Compound, Space group, Method, Remark, Result
ZrTiC, No. 12, DFT-r2SCAN, -, unit cell volume 183.1 Å³; number of formula units Z 4
Sc2Al3Ge2, C2/m, SevenNet-0 (machine-learned potential), -, unit cell volume 253.4 Å³; number of formula units Z 2
Hg2TiI6, No. 2, vdW-DF3-opt2, -, unit cell volume (9 atoms) 317.8 Å³
Ti6MoW3Rh2, No. 107, DFT-r2SCAN, -, unit cell volume (24 atoms) 371.2 Å³; volume per atom 15.47 Å³
MgAl3GeN5, No. 160, DFT-r2SCAN, -, "unit cell volume (hexagonal axes, Z = 3) 415.5 Å³"
ZrRu2O6, No. 31, DFT-r2SCAN, -, unit cell volume 607.5 Å³; number of formula units Z 6
Mn2TlAsTe, No. 129, r2SCAN+rVV10, -, unit cell volume 254.4 Å³; number of atoms in the cell 10; volume per atom 25.44 Å³
InTlS2, No. 140, PET-OMAD-S (machine-learned potential), -, unit cell volume 396.6 Å³; number of formula units Z 4
HfMn2P2, No. 139, vdW-DF3-opt2, -, unit cell volume 129.7 Å³; number of atoms in the cell 10
NiRu, No. 123, PET-OMat-S (machine-learned potential), -, unit cell volume (2 atoms) 24.67 Å³
RbKSi2O5, No. 14, DFT-r2SCAN, -, unit cell volume (Z = 4) 582.8 Å³
Zr5Ni2Pt, P-4m2, SevenNet-0 (machine-learned potential), -, unit cell volume 146.1 Å³; number of atoms in the cell 8; volume per atom 18.26 Å³
Sr5Si7, No. 189, r2SCAN+rVV10, -, unit cell volume (Z = 1) 302.6 Å³
LaFe2Ge, No. 166, DFT-PBEsol, doubtful: it relaxed to a cell whose proportions differ from the given one's by over 8%, "unit cell volume (hexagonal axes, Z = 3) 220.1 Å³; volume per atom 18.35 Å³"
CrFe4, No. 12, DFT-PBEsol, -, unit cell volume (10 atoms) 108.9 Å³
Hf2VPt, P4/mmm, DFT (LDA), -, unit cell volume 67.28 Å³; number of formula units Z 1; volume per atom 16.82 Å³